Simulation summary

According to r²SCAN, Ag3NSeO3 (space group R3c, No. 161) (remark: signs depend on the cell's orientation) has a r33 of 4.37 pm/V, a r13 of -1.52 pm/V, a r22 of -1.25 pm/V and a r51 of 0.52 pm/V.

At the r²SCAN and r²SCAN+rVV10 level, NbSeO5 (space group P1, No. 1) (remark: signs depend on the cell's orientation) shows a r13 of 7.54 pm/V, a r23 of 6.96 pm/V, a r51 of 4.81 pm/V, a r52 of 4.52 pm/V, a r12 of 4.44 pm/V and a r11 of 3.92 pm/V.

According to r²SCAN, wurtzite ZnO (space group P63mc, No. 186) (remark: signs depend on the cell's orientation) has a r33 of 4.06 pm/V, a r13 of -2.20 pm/V and a r51 of -1.83 pm/V.

According to r²SCAN, MgTi2O5 (space group Cmc21, No. 36) (remark: signs depend on the cell's orientation) has a r33 of -9.45 pm/V, a r13 of -6.03 pm/V, a r42 of -0.52 pm/V, a r51 of 0.14 pm/V and a r23 of -0.11 pm/V.

At the r²SCAN and r²SCAN+rVV10 level, lecontite (NH4NaSO4·2H2O) (remark: signs depend on the cell's orientation) shows a r41 of 0.77 pm/V, a r52 of 0.33 pm/V and a r63 of -0.04 pm/V.